{"formula": "Ba8Se3S4", "sg": "#12", "xc": "r2SCAN+rVV10", "atomic volume [Å3/atom]": 36.1}
{"formula": "bulk Janus 2H-molybdenum sulfide selenide", "case": "S-on-Mo antisite defect (SMo)", "xc": "r2SCAN+rVV10 with HSE06 band edges", "remark": "further charges may be stable", "no. of unpaired electrons for defect charge 0": 0.00, "no. of unpaired electrons for defect charge -1": 1, "no. of unpaired electrons for defect charge -2": 0.00}
{"formula": "NaMg3AlMo5O20", "sg": "#2", "xc": "r2SCAN shifted to the HSE06 gap", "E_onset (direct absorption, α = 1/μm) [eV]": 5.33, "theoretical absorption edge offset above Eg [eV]": 0.15, "E_onset (direct absorption, α = 10/μm) [eV]": 5.56, "direct-transition absorption coefficient α(589 nm) [per μm]": 0.00, "ideal solar conversion efficiency of a 0.5 micron thick PV cell without phonon-assisted absorption [%]": 0.0}
{"formula": "zincblende beryllium selenide", "sg": "#216", "case": "electrons", "xc": "HSE06 + SOC", "Seebeck coefficient at 900 K and a carrier concentration of 1e+18 cm⁻³ [μV/K]": -609, "Seebeck coefficient at 900 K and a carrier concentration of 1e+19 cm⁻³ [μV/K]": -411, "Seebeck coefficient at 900 K and a carrier concentration of 1e+20 cm⁻³ [μV/K]": -220, "Seebeck coefficient at 900 K and a carrier concentration of 1e+21 cm⁻³ [μV/K]": -75}
{"formula": "Y6O5F8", "sg": "#21", "xc": "DFT (r2SCAN)", "hole effective mass along a [m_e]": 0.64}
{"formula": "intermetallic Mn4Pt2CuAg", "sg": "#21", "case": "(001) in-plane biaxial strain of +3%", "xc": "hybrid DFT (HSE06)", "remark": "doubtful: the result may have an error that comes from the set-up or the analysis", "total magnetic moment per atom [μB per atom]": 0.02}
{"formula": "intermetallic K2SnBi(100)", "sg": "#57", "case": "outermost layer K, subsurface Bi", "xc": "r2SCAN+rVV10", "vacuum work function [eV]": 1.51}
{"formula": "strontium palladium germanide (SrPdGe3)", "sg": "#107", "xc": "DFT (r2SCAN)", "real part ε1 of the complex permittivity for 633 nm light": -0.74, "ε2 at 633 nm": 13}
{"formula": "barium ruthenium indium phosphide (BaRuInP)", "sg": "#129", "xc": "r2SCAN+rVV10", "In 5p orbital occupancy per atom": 2.2, "barycentre of the filled part of the In 5p band referenced to the Fermi energy [eV]": -2.57, "P 3p orbital occupancy per atom": 3.8, "barycentre of the filled part of the P 3p band referenced to the Fermi energy [eV]": -4.34}
{"formula": "Ru2HfSi", "sg": "Fm-3m", "case": "(111) surface, ending in half a plane of Hf over Ru", "xc": "DFT (r2SCAN)", "vacuum work function [eV]": 3.17}
{"formula": "VAsTe", "sg": "#71", "xc": "DFT (r2SCAN)", "distance between nearest arsenic atoms [Å]": 2.47, "nearest-neighbour V–As distance [Å]": 2.64, "nearest-neighbour V–Te distance [Å]": 2.76}
{"formula": "CoRhNi10", "sg": "I4/mmm", "case": "+2.25% shear strain between [001] and [110]", "xc": "mBEEF", "total magnetic moment per atom [μB per atom]": 0.86}
{"formula": "Sr4PtTi3O12", "sg": "P4/m", "case": "electrons", "xc": "HSE06 + SOC", "maximum power factor divided by relaxation time at 300 K [×10¹⁰ W/(m K² s)]": 7.3, "maximum power factor divided by relaxation time at 600 K [×10¹⁰ W/(m K² s)]": 22, "maximum power factor divided by relaxation time at 900 K [×10¹⁰ W/(m K² s)]": 43}
{"formula": "K5O2Br", "sg": "#63", "xc": "r2SCAN+rVV10 shifted to the HSE06 gap", "refractive index in the long-wavelength limit": 1.65, "high-frequency dielectric constant ε∞": 2.71, "refractive index at 589 nm": 1.81, "static electronic birefringence": 0.021, "optical birefringence at 589 nm": 0.028, "E_onset (direct absorption, α = 1/μm) [eV]": 2.18}
{"formula": "calcium orthovanadate (Ca3V2O8)", "sg": "#166", "case": "holes", "xc": "r2SCAN + SOC", "maximum power factor divided by relaxation time at 300 K [×10¹⁰ W/(m K² s)]": 17, "maximum power factor divided by relaxation time at 600 K [×10¹⁰ W/(m K² s)]": 36, "maximum power factor divided by relaxation time at 900 K [×10¹⁰ W/(m K² s)]": 43}
{"formula": "junction between ZnSe1−xTex (x = 0.3125) and Cd0.6875Mg0.3125S0.9375Se0.0625 on a (001) ZnSe substrate", "xc": "HSE06 + SOC", "conduction-band edge of Cd0.6875Mg0.3125S0.9375Se0.0625 above that of ZnSe0.6875Te0.3125 [eV]": -0.547, "valence-band edge of ZnSe0.6875Te0.3125 above that of Cd0.6875Mg0.3125S0.9375Se0.0625 [eV]": 1.29, "theoretical Eg(ZnSe0.6875Te0.3125) [eV]": 1.83, "theoretical Eg(Cd0.6875Mg0.3125S0.9375Se0.0625) [eV]": 2.58}
{"formula": "chalcopyrite copper gallium sulfide", "sg": "#122", "xc": "rev-vdW-DF2", "ΔHf [eV per atom]": -0.68}
{"formula": "intermetallic CeMgPt", "sg": "#189", "xc": "DFT (r2SCAN)", "R at λ = 450 nm [%]": 45, "R at λ = 550 nm [%]": 53, "R at λ = 633 nm [%]": 59, "R at λ = 650 nm [%]": 59}
{"formula": "Cd3STe2", "sg": "#1", "xc": "DFT-PBEsol", "ΔHf [eV per atom]": -0.35}
{"formula": "In2SiS3", "sg": "#2", "xc": "hybrid DFT (HSE06)", "theoretical VBM–CBM gap [eV]": 1.80}
{"formula": "(BaxCa1−x)2CuO3 (x = 0.75)", "sg": "#71", "case": "random alloy", "xc": "DFT (r2SCAN)", "mean magnitude of ms(Cu) inside atomic spheres [μB]": 0.42}
{"formula": "ZrSi2-type hafnium digermanide", "xc": "DFT (r2SCAN)", "Δa/a0 in percent at a ΔV/V0 of 1%": 0.30, "axial strain εb (%) at a volume strain of 1%": 0.43, "percent change in lattice parameter c per 1% change in volume": 0.27}
{"formula": "BiAl7Si16O42(O2)3", "sg": "#1", "xc": "r2SCAN+rVV10", "ΔHf [eV per atom]": -2.82}
{"formula": "LaY3Mg4", "sg": "P4/mmm", "xc": "DFT (r2SCAN)", "intraband plasma frequency [eV]": 2.52, "Fermi-surface rms average of vF [×10⁵ m/s]": 2.72, "figure of merit ρ0λ [×10⁻¹⁶ Ω m²]": 23.4, "smallest principal plasma frequency [eV]": 2.51, "largest principal value of ωp [eV]": 2.52, "ρλ product along the best axis [×10⁻¹⁶ Ω m²]": 22.9}
{"formula": "Mg5SeS4", "sg": "I4/mmm", "case": "S vacancy, site 4e at 0 0 0.1", "xc": "r2SCAN with HSE06 band edges", "remark": "further charges may be stable", "ZPL (h⁺ capture at q = +1) [eV]": 2.23, "dFC (hole capture, initial charge state +1) [eV]": 0.78, "average vibrational quantum for hole capture by a center of charge +1 [meV]": 35, "lower limit of the Huang-Rhys parameter for hole capture at q = +1": 22.2, "ΔEb (classical, nonradiative hole capture, q = +1) [eV]": 0.68, "photoluminescence peak energy for radiative recombination of a valence-band hole with the defect in charge state +1 [eV]": 1.45}
{"formula": "hafnium tin oxide (HfSnO4)", "sg": "#109", "xc": "DFT (r2SCAN)", "Vzz at the Hf nucleus [×10²¹ V/m²]": 22.6, "quadrupole asymmetry parameter for hafnium": 0.22, "absolute value of the nuclear quadrupole coupling constant of hafnium [MHz]": 1839, "frequency of the uppermost Hf NQR line [MHz]": 392, "Vzz at the Sn nucleus [×10²¹ V/m²]": 3.81, "quadrupole asymmetry parameter for tin": 0.60}
{"formula": "intermetallic V3Cr2Ru", "sg": "#123", "xc": "DFT (r2SCAN)", "absorption cross section per particle volume (C_abs/V) for a small sphere immersed in water, 400 to 700 nm [μm²/μm³]": 6.8, "absorption cross section per particle volume (C_abs/V) for a small sphere immersed in water, 700 to 1350 nm [μm²/μm³]": 3.5}
{"formula": "RhPtRuAl3", "sg": "P4mm", "xc": "DFT (LDA)", "DOS within ~0.2 eV of EF [states/eV per atom]": 0.235}
{"formula": "bismuth rhodium fluoride (BiRhF6)", "sg": "#148", "xc": "DFT (r2SCAN)", "E_hull [meV atom⁻¹]": 53, "cohesive energy Ec [eV per atom]": 3.78, "mass density [g/cm^3]": 6.00, "ΔHf (incl. SOC) [eV per atom]": -2.087}
{"formula": "CaMg3Ge2", "sg": "C2/m", "xc": "DFT (r2SCAN)", "real part ε1 of the complex permittivity for 633 nm light": 12, "ε2 at 633 nm": 24}
{"formula": "molybdenum diphosphide (MoP2)", "sg": "#36", "case": "(100) in-plane biaxial strain of +2%", "xc": "PET-MAD-S 1.6 (machine-learned potential)", "lowest zone-centre optic mode frequency (negative when imaginary) [cm-1]": 192.1}
{"formula": "AgNi2VS4", "sg": "P-42m", "xc": "DFT-PBEsol", "ΔHf [eV per atom]": -0.57}